{"formula": "Os3V electrode on a-SiO2", "xc": "r2SCAN with HSE06 band edges", "remark": "a learned potential made the glass; doubtful", "p-type SBH [eV]": 4.844}
{"formula": "Im-3m Ta(110) on Pbca PdSe2(001)", "xc": "r2SCAN+rVV10 with HSE06 band edges", "remark": "this method failed a lab check: a barrier's change between two metals on one substrate", "p-type SBH [eV]": 0.21}
{"formula": "crystalline WYN2 electrode on a-ZrO2, with 7 O/nm² at the interface", "xc": "r2SCAN with HSE06 band edges", "remark": "a learned potential made the glass; doubtful", "p-type SBH [eV]": 3.705}
{"formula": "a-Y0.6Mg0.4O1.3/GaN interface", "xc": "r2SCAN with hybrid band edges", "remark": "a learned potential made the glass", "valence band offset ΔE_v (positive if lower in the insulator) [eV]": 1.072}
{"formula": "a-Si0.9Dy0.1O1.19N0.51/4H-SiC interface", "xc": "r2SCAN with hybrid band edges", "remark": "a learned potential made the glass; 4f levels left out", "valence band offset ΔE_v (positive if lower in the insulator) [eV]": 1.611}
{"formula": "Os electrode on a-ZrO2", "xc": "r2SCAN with HSE06 band edges", "remark": "a learned potential made the glass; doubtful", "p-type SBH [eV]": 3.449}
{"formula": "a-Al2Ba2O5/GaN interface", "xc": "r2SCAN with hybrid band edges", "remark": "a learned potential made the glass", "valence band offset ΔE_v (positive if lower in the insulator) [eV]": 0.697}
{"formula": "Bi electrode on a-SiO2", "xc": "r2SCAN with HSE06 band edges", "remark": "a learned potential made the glass; doubtful", "p-type SBH [eV]": 5.168}
{"formula": "crystalline Hf3NbN4 electrode on a-ZrO2, with 4.5 O/nm² at the interface", "xc": "r2SCAN with HSE06 band edges", "remark": "a learned potential made the glass; doubtful", "p-type SBH [eV]": 3.669}
{"formula": "crystalline Sc3Zr electrode on a-HfO2, with 4.5 O/nm² at the interface", "xc": "r2SCAN with HSE06 band edges", "remark": "a learned potential made the glass; doubtful", "p-type SBH [eV]": 4.567}
{"formula": "amorphous B0.9Pr0.1O1.5 on GaN", "xc": "r2SCAN with hybrid band edges", "remark": "a learned potential made the glass; 4f levels left out", "valence band offset ΔE_v (positive if lower in the insulator) [eV]": 1.628}
{"formula": "crystalline NbZrN2 electrode on a-ZrO2", "xc": "r2SCAN with HSE06 band edges", "remark": "a learned potential made the glass; doubtful", "p-type SBH [eV]": 4.20}